## ZrNb₂VN₄ (space group Imm2)
MACE-MPA-0 (machine-learned potential) results
unit cell volume: 171.6 Å³
number of atoms in the cell: 16